Computed values

crystal  space group  case  method  result
Sc2TiN3  P-3m1  element: Ti  r²SCAN, harmonic, at constant volume  CV(298 K) from r2SCAN harmonic phonons 110.4 J/(mol K)
La2TiPd9  P4/mmm  -  DFT (r2SCAN)  E_above_hull 21 meV per atom; cohesive energy 4.87 eV/atom; total DOS at the Fermi energy 0.26 per eV per atom; Sommerfeld constant without mass enhancement 7.3 mJ/(mol K²); mass per unit volume 10.3 g/cm³